Formula & Symmetry & Theory & Remark & Result \\
\hline
rhombohedral Cu3 Pt2 & R-3m, No. 166 & PBEsol & - & cell volume (hexagonal axes) 195.9 Å³; number of atoms in the cell 15 \\
monoclinic H1 I2 Rb1 & C2/c, No. 15 & r2SCAN+rVV10 & - & unit cell volume 647.8 Å³; number of atoms in the cell 16 \\
C3H5N3S & P21/c & r2SCAN+rVV10 & - & unit-cell volume 519.8 Å³; number of formula units Z 4; volume per atom 10.83 Å³ \\
tetragonal Fe4 Ge2 Lu1 & P4_2/mnm, No. 136 & r²SCAN & - & volume of the conventional unit cell 207.3 Å³; number of formula units Z 2 \\
orthorhombic Br2 Li1 O4 Sb3 & Amm2, No. 38 & SevenNet-l3i5+D3(BJ) (machine-learned potential) & - & unit cell volume (Z = 2) 343.1 Å³ \\
tetragonal Mg1 Mo1 O4 & I4_1/amd, No. 141 & r²SCAN & - & cell volume V (Z = 4) 300.2 Å³; volume per atom 12.51 Å³ \\
rhombohedral Ag2 Ba1 Ga1 & R-3m, No. 166 & vdW-DF-C09 & - & unit cell volume (hexagonal axes) 303.9 Å³; number of formula units Z 3 \\
tetragonal Am1 O4 Sr1 V1 & I4mm, No. 107 & r2SCAN+U & - & unit cell volume 183.0 Å³; number of atoms in the cell 14 \\
tetragonal K1 La1 O6 Zr2 & P4/mmm, No. 123 & PBE & - & unit cell volume (Z = 1) 143.4 Å³; volume per atom 14.34 Å³ \\
monoclinic Ge2 Pd3 Ru1 Si2 & Pm, No. 6 & PBE & - & cell volume V (Z = 1) 122.7 Å³ \\
Ti3Co3SiGe2 & P-62m & PBEsol & doubtful & unit cell volume 118.3 Å³; number of atoms in the cell 9; volume per atom 13.14 Å³ \\
Ca3N2 & C2/m & r²SCAN & - & volume of the conventional unit cell (30 atoms) 513.6 Å³ \\
orthorhombic Co6 Hf1 Sn3 Zr2 & Immm, No. 71 & r²SCAN & - & unit cell volume 365.8 Å³; number of atoms in the cell 24 \\
orthorhombic B6 Ni3 Y2 & Cmmm, No. 65 & r²SCAN & - & volume of the unit cell (22 atoms) 230.6 Å³; volume per atom 10.48 Å³ \\
tetragonal Co1 Ta2 W2 & I4/mmm, No. 139 & PBEsol & not the ground state & unit-cell volume 153.7 Å³; number of atoms in the cell 10 \\
trigonal O8 Re2 V1 & P-3m1, No. 164 & vdW-DF2 & - & conventional cell volume (Z = 1) 181.0 Å³; volume per atom 16.46 Å³ \\